Calculations on a neutral N interstitial in Zr5Sb3P in P63/mcm (36-atom cell) with r²SCAN+SOC yield a DOS near E<sub>F</sub> (about ±0.4 eV) of 0.508 states/eV per atom.
Calculations on S<sub>Se</sub> in ScSe in P-6m2 (sublattice concentration 1/18) with r2SCAN yield a DOS near E<sub>F</sub> (about ±0.4 eV) of 1.004 states/eV per atom.
Calculations on CsBeCl3 in C2/m with r²SCAN+rVV10 yield a specific heat at constant volume at 298 K of 0.444 kJ/(kg K).
Calculations on the (1 1 0) surface of MgBa<sub>2</sub>Si<sub>2</sub>O<sub>7</sub> in C2/c (outermost layer O, subsurface O and Si, from the bulk band edges) with HSE06 yield a conduction band minimum below the vacuum level of 0.95 eV.
With r²SCAN+U, we obtain for CrTiP<sub>3</sub>O<sub>12</sub> in P1 a valence-band effective DOS at 300 K of 1.2e+20 cm^-3, a valence-band separation E<sub>v1</sub> − E<sub>v2</sub> within the VBM spin channel of 0.01 eV and an energy offset to the valence-band maximum of the other spin channel of 0.12 eV.
Calculations on AlPSe in C2/m with r²SCAN+rVV10 yield an effective mass of electrons along the crystallographic b axis of 0.12 m₀, an electron mass 20° off the [101] direction of 1.0 m₀ and an electron mass 16° off the [10−1] direction of 1.6 m₀.
With PBEsol0+SOC, we obtain for Zn<sub>3</sub>Hg<sub>2</sub>Be<sub>2</sub>Te<sub>7</sub> in R3m a V/N of 27.7 Å³ per atom.
Calculations on InFeO<sub>2</sub>Cl<sub>2</sub> in Pmm2 with r²SCAN+U+rVV10 yield a calculated bandgap of 2.57 eV.
Calculations on PbScInBr6 in P312 with HSE06 yield a calculated bandgap of 3.30 eV.
Calculations on SnReMo<sub>2</sub>S<sub>8</sub> in Amm2 with r²SCAN+D3(BJ) yield a mass density of 5.465 g/cm3, an average nearest-neighbour interatomic distance of 2.419 Å, a lattice parameter along the a axis of 12.08 Å, a b-axis lattice constant of 6.587 Å and a unit-cell edge length c of 11.51 Å.
With r2SCAN, we obtain for Zn<sub>11</sub>YGe in C2/m a real permittivity ε′ at 633 nm of -11 and an ε<sub>2</sub> at 633 nm of 40.
Calculations on Zr<sub>7</sub>C<sub>6</sub> in R-3 with r2SCAN yield a magnetic moment of 0.00 Bohr magnetons per atom.